Simulation summary

## Rb₄IBr₃F₄ (Amm2)
HISS results
electron effective mass: 1.07 m_e

## GaAsO₃ (Cm)
hybrid DFT (HSE06) results
theoretical band gap: 4.38 eV